AuI4LiO12 [No. 2] / r2SCAN+rVV10 / hole mass 16° off the a-axis: 1.7 m₀ / hole effective mass m_h* at 13° from [001]: 1.9 m₀ / m_h* (11° from b*): 4.2 m₀
ClFLi2 [No. 129] / r2SCAN meta-GGA / basal-plane hole effective mass: 1.3 m₀ / m*_h,∥c: 38 m₀
Co3F14Na5 [No. 14] / r2SCAN+U / b-axis hole effective mass: 18 m₀ / hole effective mass along the a axis: 20 m₀
AsFO4Th [No. 12] / r2SCAN meta-GGA / effective mass of holes at 14° to the ab-plane normal: 1.8 m₀ / hole mass 14° off the a-axis: 4.6 m₀ / b-axis hole effective mass: 12 m₀
Ac2N6P2Zr [No. 166] / r2SCAN meta-GGA / basal-plane hole effective mass: 1.2 m₀ / m*_h,∥c: 0.46 m₀
BiCaGaO5 [No. 15] / r2SCAN meta-GGA / effective mass of holes at an angle of 12° to [101]: 2.0 m₀ / effective mass of holes at an angle of 6° to [10−1]: 3.1 m₀ / b-axis hole effective mass: 5.3 m₀
Cl6HgNaNp [No. 149] / r2SCAN+rVV10 / basal-plane hole effective mass: 10 m₀ / m*_h,∥c: 9.3 m₀
NbO4V [No. 5] / r2SCAN+U / hole effective mass along the a axis: 0.81 m₀ / b-axis hole effective mass: 0.91 m₀ / hole effective mass m_h* normal to the (001) plane: 6.8 m₀
α-sodium hydroxide [No. 63] / r2SCAN+rVV10 / m*_h,∥c: 0.94 m₀ / hole effective mass along the a axis: 5.8 m₀ / b-axis hole effective mass: 6.4 m₀
Sr3As2F [C2/c] / r2SCAN+rVV10 / b-axis hole effective mass: 0.77 m₀ / m* of holes at 31° from the normal to (100): 1.2 m₀ / effective mass of holes at an angle of 10° to [10−1]: 7.5 m₀
GaSb5Sn4 [No. 160] / r2SCAN+rVV10 / basal-plane hole effective mass: 0.99 m₀ / m*_h,∥c: 0.14 m₀
F5HgSr [No. 15] / r2SCAN meta-GGA / m*_h,∥c: 1.2 m₀ / b-axis hole effective mass: 10 m₀
H3La2P [No. 164] / r2SCAN meta-GGA / basal-plane hole effective mass: 1.1 m₀ / m*_h,∥c: 1.0 m₀
Ca2O8Sn2Ti [No. 12] / r2SCAN meta-GGA / hole mass 7° off the a-axis: 2.0 m₀ / b-axis hole effective mass: 3.1 m₀ / effective mass of holes at 7° to the ab-plane normal: 7.2 m₀
BaO8P2Th [No. 5] / r2SCAN meta-GGA / b-axis hole effective mass: 2.4 m₀ / effective mass of holes at an angle of 21° to [10−1]: 3.8 m₀ / effective mass of holes at an angle of 16° to [101]: 11 m₀
rhombohedral alite (tricalcium silicate) / r2SCAN meta-GGA / basal-plane hole effective mass: 5.4 m₀